DFT results

According to r2SCAN meta-GGA, BaIn (I4/mmm) has a volume per atom of 38 A^3/atom.